We ran HISS on TiIn3 in I4/mmm and found that its unit-cell volume is 165.3 Å³ and its number of formula units Z is 2.

When CaZn$_2$N$_2$ in P-3m1, trigonal is calculated with DFT-r2SCAN, the unit-cell volume is 61.35 Å³, the number of atoms in the cell is 5 and the volume per atom is 12.27 Å³.

When BaBiO$_2$I in Pnma, orthorhombic is calculated with HSE06+D3, the unit-cell volume is 473.0 Å³, the number of atoms in the cell is 20 and the volume per atom is 23.65 Å³.

When SrH$_2$Se$_2$ in C2/m, monoclinic is calculated with r2SCAN+D3(BJ), the unit-cell volume is 244.4 Å³ and the number of atoms in the cell is 10.